{"compound": "Li2NiMn3O8", "space_group": "R-3m", "method": "SevenNet-l3i5+D3(BJ) (machine-learned potential)", "remark": "not the ground state", "cell volume (hexagonal axes) [Å³]": 422.4, "number of formula units Z": 3, "volume per atom [Å³]": 10.06}
{"compound": "Al3P2N", "space_group": "P-4m2, tetragonal", "method": "r2SCAN+D4", "cell volume (Z = 2) [Å³]": 195.5, "volume per atom [Å³]": 16.29}
{"compound": "CaPtAl", "space_group": "P4/nmm, tetragonal", "method": "HSE06", "cell volume [Å³]": 127.6, "number of formula units Z": 2, "volume per atom [Å³]": 21.26}
{"compound": "ScTi3Sb4", "space_group": "P-3m1, trigonal", "method": "r2SCAN+rVV10", "cell volume (8 atoms) [Å³]": 181.6}
{"compound": "BaCu2Ge", "space_group": "Pmmn, orthorhombic", "method": "r2SCAN", "cell volume [Å³]": 174.2, "number of atoms in the cell": 8, "volume per atom [Å³]": 21.78}
{"compound": "AgGaI4", "space_group": "I-4", "method": "r2SCAN", "cell volume (12 atoms) [Å³]": 492.7, "volume per atom [Å³]": 41.06}
{"compound": "Fe2In2Th4GePO10", "space_group": "P4mm, tetragonal", "method": "r2SCANh", "cell volume (20 atoms) [Å³]": 324.8, "volume per atom [Å³]": 16.24}
{"compound": "K2BeS2", "space_group": "Ibam, orthorhombic", "method": "r2SCAN", "cell volume [Å³]": 470.4, "number of atoms in the cell": 20}
{"compound": "Li2CdSnSe2Te2", "space_group": "C2", "method": "r2SCAN", "cell volume (16 atoms) [Å³]": 469.7}
{"compound": "Cu2ZnSiTeSe3", "space_group": "P1, triclinic", "method": "r2SCAN", "cell volume [Å³]": 179.3, "number of atoms in the cell": 8}
{"compound": "Ba8Ni2Ag", "space_group": "C2/m, monoclinic", "method": "r2SCAN", "cell volume (22 atoms) [Å³]": 1082, "volume per atom [Å³]": 49.20}
{"compound": "Rb4RuO5", "space_group": "C2", "method": "HSE06", "cell volume (20 atoms) [Å³]": 417.0, "volume per atom [Å³]": 20.85}
{"compound": "CdI2-type HfS2", "method": "rev-vdW-DF2", "cell volume (3 atoms) [Å³]": 65.85, "volume per atom [Å³]": 21.95}
{"compound": "Ti3Nb", "space_group": "I4/mmm", "method": "rev-vdW-DF2", "cell volume (8 atoms) [Å³]": 137.9, "volume per atom [Å³]": 17.24}
{"compound": "Ra2SrBi2", "space_group": "Cmc2_1, orthorhombic", "method": "r2SCAN+rVV10", "cell volume [Å³]": 966.2, "number of formula units Z": 4, "volume per atom [Å³]": 48.31}
{"compound": "Au2BrI", "space_group": "P-42_1m, tetragonal", "method": "r2SCAN+D3(BJ)", "cell volume [Å³]": 238.8, "number of formula units Z": 2}
{"compound": "Sn3ZnO4", "space_group": "Pm-3m", "method": "SevenNet-l3i5 (machine-learned potential)", "cell volume (Z = 1) [Å³]": 121.6}
{"compound": "Li4GeS4", "space_group": "Cmcm, orthorhombic", "method": "SevenNet-0+D3(BJ) (machine-learned potential)", "cell volume [Å³]": 643.9, "number of atoms in the cell": 36}
{"compound": "Ge2SnN4", "space_group": "P2_1/m, monoclinic", "method": "PBE", "cell volume (14 atoms) [Å³]": 197.7}
{"compound": "K2NbVO6", "space_group": "P4/mmm", "method": "PBE+U", "cell volume (10 atoms) [Å³]": 124.7, "volume per atom [Å³]": 12.47}
{"compound": "PbZnS2", "space_group": "P-6m2, hexagonal", "method": "MACE-MPA-0 (machine-learned potential)", "cell volume [Å³]": 110.5, "number of atoms in the cell": 4}
{"compound": "CoNi3S4", "space_group": "P-43m", "method": "SOGGA", "cell volume (Z = 1) [Å³]": 124.1}
{"compound": "HfP2S6", "space_group": "Fdd2, orthorhombic", "method": "vdW-DF3-opt2", "cell volume (Z = 8) [Å³]": 1850}
{"compound": "Sr3ScRhO6", "space_group": "R-3c, rhombohedral", "method": "r2SCAN+rVV10", "cell volume (hexagonal axes, Z = 6) [Å³]": 885.7}